DFT results

CaLaZnNbO6 (space group P1, triclinic) by PBEsol -> unit cell dimension a 5.556 Å, length of lattice vector b 5.579 Å, c-axis lattice parameter 5.580 Å, mass density 5.859 g/cc, mean nearest-neighbour distance 2.053 Å
Nb2InB2 (space group Cmmm, orthorhombic) by PBEsol -> lowest Γ-point phonon frequency excluding acoustic modes (imaginary reported as negative) 94.83 cm-1, electron-phonon coupling strength λ 0.765, electron mean free path at 300 K 3.467 nm
C16H32Cl2Ga2N2O2 (space group P-1, triclinic) by r²SCAN+rVV10 shifted to the HSE06 gap -> index of refraction at 589 nm for light polarized 40° from the c-axis 1.58, refractive index at 589 nm for light polarized at 44° to a 1.69, index of refraction at 589 nm for light polarized 51° from the c-axis 1.85
Y2Cu3Ga5 (space group Ibam, orthorhombic) by r²SCAN -> net magnetization 0.0 μ_B/atom